Simulation summary

| Crystal | Space group | Method | Result |
|---|---|---|---|
| orthorhombic Au1 Ca2 Ge3 | Fmmm, no. 69 | r2SCAN | interband part of Im ε(ω) at a photon energy of 3 eV 12; interband part of Im ε(ω) at a photon energy of 5 eV 6.8 |
| Ca2AuAs2 | C2/m | r2SCAN | interband part of Im ε(ω) at a photon energy of 0.5 eV 4.2; interband part of Im ε(ω) at a photon energy of 0.75 eV 3.0; interband part of Im ε(ω) at a photon energy of 1 eV 2.8; interband part of Im ε(ω) at a photon energy of 1.25 eV 6.7; interband part of Im ε(ω) at a photon energy of 1.5 eV 11; interband part of Im ε(ω) at a photon energy of 2 eV 13 |
| Hf2RhCu | P4/mmm | r2SCAN | interband part of Im ε(ω) at a photon energy of 3 eV 9.0; interband part of Im ε(ω) at a photon energy of 5 eV 12 |
| Y3In2Al4 | C2/m | r2SCAN | interband part of Im ε(ω) at a photon energy of 3 eV 17; interband part of Im ε(ω) at a photon energy of 5 eV 6.7 |